Calculated properties

CaC2 (calcium dicarbide) in P4_2/mnm, No. 136 was studied in rev-vdW-DF2, where its lowest zone-center optical phonon frequency (negative if imaginary) equals -88.95 1/cm.

Within DFT-r2SCAN, Sr4N2HI in R-3m, No. 166 (with the lattice vectors of Ba4N2HI) is found to have a lowest zone-center optical phonon frequency (negative if imaginary) of 23.51 1/cm, a relative permittivity ε_r (electronic contribution, averaged over directions) of 4.718, a long-wavelength refractive index n_∞ averaged over polarisation directions of 2.172 and a linear birefringence (e-ray index minus o-ray index) of -0.050.

magnesium cadmium zinc sulfide (MgCdZn2S4) in P-42m, No. 111 (-1% biaxial strain parallel to (001)) was studied in DFT-PBEsol, where its lowest zone-center optical phonon frequency (negative if imaginary) equals 66.87 1/cm.

Within SevenNet-0 (machine-learned potential), Ti2Cu2WRu3 intermetallic in P4mm, No. 99 is found to have a lowest zone-center optical phonon frequency (negative if imaginary) of 64.30 1/cm.